First-principles data

We ran r2SCAN on Y$_2$N [#166] and found that its phonon-limited resistivity at 300 K along the best direction in r2SCAN, with any correction for spin-orbit coupling is 34.97 μΩ cm.
We ran r2SCAN on Zr4Al2S [C2/m] and found that its phonon-limited resistivity at 300 K along the best direction in r2SCAN, with any correction for spin-orbit coupling is 27.97 μΩ cm.